Co2NiSn3 [C2/m] by BEEF-vdW → volume of the unit cell 202.9 Å³, number of atoms in the cell 12
tetragonal Zr₂RuZn [No. 123] by r2SCAN → unit-cell volume (Z = 1) 71.43 Å³, volume per atom 17.86 Å³
monoclinic Cd₄HgZnS₆ [No. 8] by Stillinger-Weber (force field) → unit-cell volume (Z = 2) 575.7 Å³
MgGa2Se4 [R3m] by SevenNet-0 (machine-learned potential) → unit-cell volume (hexagonal axes) 987.8 Å³, number of formula units Z 6